First-principles data

barium vanadium oxide (Ba8V7O22) (space group C2/m) / r2SCAN+U and PBEsol+U / electronic permittivity: 6.60 / refractive index: 2.57 / birefringence: 0.739 / reflectance below the gap: 0.193 / electronic polarisability: 86.1 Å³ per formula unit / highest polar longitudinal frequency: 911 cm-1
zinc phosphorus trisulfide (Zn2P2S6) (space group C2/m) / HSE06 / electronic permittivity: 5.71 / refractive index: 2.39 / birefringence: 0.504 / reflectance below the gap: 0.168 / electronic polarisability: 28.9 Å³ per formula unit
InBa3Cl3F6 (space group P63/m) / HSE06 / electronic permittivity: 2.64 / refractive index: 1.63 / birefringence: 0.039 / reflectance below the gap: 0.057 / electronic polarisability: 22.4 Å³ per formula unit